First-principles data

Task: estimate the r2SCAN+rVV10 result for amorphous Si77B18H5 (2.435 g/cc) (remark: a learned potential made the glass; this method failed its lab check; its conductivities tend to be low).
Answer: Allen–Feldman thermal conductivity κ_AF at T = 600 K 0.792 W/mK